Simulation summary

Q: What does DFT (PBEsol) give for beta-MoSi$_2$ (space group #180)?
A: The cell volume (9 atoms) is 119.4 Å³.

Task: estimate the revPBE+D3 result for C15 LuFe2 (space group Fd-3m).
Answer: cell volume (24 atoms) 350.4 Å³

Q: What does r2SCAN+rVV10 give for MgPt2Al (space group I4/mmm)?
A: The unit cell volume is 117.0 Å³ and the number of atoms in the cell is 8.

Q: What does r2SCAN+rVV10 give for AgInTe$_2$ (space group #122)?
A: The cell volume is 535.0 Å³ and the number of atoms in the cell is 16.

Task: estimate the r2SCAN meta-GGA result for Lu$_2$Rh$_3$Cd (space group #123).
Answer: conventional cell volume 106.1 Å³ and number of atoms in the cell 6

Task: estimate the MACE-MPA-0 (machine-learned potential) result for Sc$_2$Al$_3$BN$_6$ (space group #156).
Answer: unit cell volume (12 atoms) 133.9 Å³

Q: What does Stillinger-Weber (force field) give for Zn$_4$S$_3$Se (space group #6)?
A: The conventional cell volume is 330.7 Å³ and the number of formula units Z is 2.

Q: What does r2SCAN+rVV10 give for La$_2$WO$_5$(O$_2$) (space group #14)?
A: The unit cell volume is 524.0 Å³ and the number of formula units Z is 4.

Task: estimate the WC result for Cd$_2$STe (space group #156).
Answer: volume of the unit cell 116.4 Å³ and number of atoms in the cell 4

Q: What does EAM (force field) give for Fe$_3$Ag (space group #221)?
A: The conventional cell volume is 55.03 Å³, the number of atoms in the cell is 4 and the volume per atom is 13.76 Å³.

Q: What does r2SCAN meta-GGA give for Ga$_2$PAs (space group #26)?
A: The unit cell volume (8 atoms) is 171.5 Å³ and the volume per atom is 21.43 Å³.

Q: What does r2SCAN+rVV10 give for RbAg3Te2 (space group P-3m1)?
A: The cell volume V is 207.6 Å³, the number of formula units Z is 1 and the volume per atom is 34.60 Å³.

Q: What does r2SCAN meta-GGA give for Cr$_5$B$_3$ (space group #140)?
A: The unit-cell volume is 288.6 Å³ and the number of atoms in the cell is 32.

Task: estimate the PET-OMat-S (machine-learned potential) result for Si$_2$GeN$_4$ (space group #11).
Answer: volume of the unit cell (14 atoms) 158.0 Å³

Q: What does SevenNet-l3i5 (machine-learned potential) give for In$_3$Ga$_2$P$_5$ (space group #8)?
A: The cell volume V (20 atoms) is 483.7 Å³ and the volume per atom is 24.18 Å³.

Task: estimate the MACE-MPA-0 (machine-learned potential) result for Mg$_2$Sc$_2$AlGaO$_8$ (space group #6).
Answer: conventional cell volume (14 atoms) 158.6 Å³